Calculations on tetragonal Al2CuTi (space group P4/mmm) with DFT (r2SCAN) yield an enthalpy of formation of -0.37 eV per atom.
With DFT (r2SCAN), we obtain for tetragonal BCsH4O4 (space group P4212) an enthalpy of formation of -1.63 eV per atom.
With DFT (r2SCAN), we obtain for orthorhombic B2Ir5MgZn2 (space group Cmmm) an enthalpy of formation of -0.37 eV per atom.
Calculations on hexagonal thallium monosulfide (space group P63/mmc) with r²SCAN+rVV10 yield an enthalpy of formation of -0.27 eV per atom. Experimentally, TlS (I4/mcm) has a formation enthalpy of -52.72 kJ/mol (298 K).